At the r2SCAN meta-GGA level, Sc4N2S3 (space group C2/m) shows a net moment per formula unit of 0.00 μB. At the HSE06 hybrid DFT level, Y2W3O12 (space group C2/c, monoclinic) shows a net moment per formula unit of 0.00 μB. According to r2SCAN meta-GGA, K2Cu3MgF12 (space group R-3m, rhombohedral) has a net moment per formula unit of 1.52 μB. At the PBE+U level, Ag2FeGaF7 (space group Imma, orthorhombic) shows a net moment per formula unit of 0.00 μB. At the HSE06+D3 level, Li2Pb2S3 (space group C2/m, monoclinic) shows a net moment per formula unit of 0.00 μB. According to GGA-PBE, Fe2Si (space group P63/mmc, hexagonal) (remark: another spin order may be lower) has a net moment per formula unit of 3.65 μB. According to HSEsol, Lu2MgAu2Se5 (space group P3m1) has a net moment per formula unit of 0.00 μB. At the r2SCAN meta-GGA level, K3Pt10Si5 (space group R32) shows a net moment per formula unit of 0.00 μB.